Simulation summary

## RaHg4 (I4/mmm)
DFT-r2SCAN results
reflectance at a wavelength of 450 nm: 55 %
reflectance at a wavelength of 550 nm: 62 %
reflectance at a wavelength of 633 nm: 64 %
reflectance at a wavelength of 650 nm: 63 %

## MnCu2TlS4 (I-42m)
DFT-r2SCAN results
400–700 nm absorption cross section per volume of a sphere in water in the small-particle limit: 13 μm²/μm³
700–1350 nm absorption cross section per volume of a sphere in water in the small-particle limit: 11 μm²/μm³